First-principles data

When a (001)-oriented film of WMoIrAg (roughly 10 angstroms thick, using the ordered phase's crystallographic axes, outermost molybdenum atoms replaced by tantalum) is calculated with TM, the density of states within about 0.2 eV of the Fermi level is 0.659 states/eV per atom.

When HfRh3 on β-Ga2O3(100) is calculated with r2SCAN meta-GGA, the interface energy is 0.23 J/m².

We ran r2SCAN meta-GGA on Zn2Sn3O8 (space group P63mc) (at 300 K) and found that its frequency below which heat is carried (50%) is 60 cm-1 and its frequency below which heat is carried (90%) is 160 cm-1.

We ran r²SCAN+rVV10 on Y2Bi (space group I4/mmm, no. 139) and found that its states at Fermi level with spin-orbit coupling is 0.80 per eV per atom.

We ran r2SCAN meta-GGA on CrPt5Sb (space group P4/mmm, no. 123) and found that its net moment is 0.48 μB per atom.

We ran PET-OMat-S (machine-learned potential) on HfPtNiIn (space group F-43m, no. 216) and found that its bulk modulus is 161 GPa.

We ran r²SCAN+rVV10 on C11H8Cl2CuN2O (space group P-1, no. 2) and found that its electrons per atom (filled shells, C 2p) is 2.7, its band centre from the valence band top (filled shells, C 2p) is -5.60 eV, its electrons per atom (filled shells, O 2p) is 4.5, its band centre from the valence band top (filled shells, O 2p) is -4.11 eV, its electrons per atom (filled shells, Cl 3p) is 5.6 and its band centre from the valence band top (filled shells, Cl 3p) is -1.80 eV.

When ZnCoP2O7 (space group P21/c) (at 600 K) is calculated with r²SCAN+U, the frequency below which heat is carried (50%) is 60 cm-1 and the frequency below which heat is carried (90%) is 247 cm-1.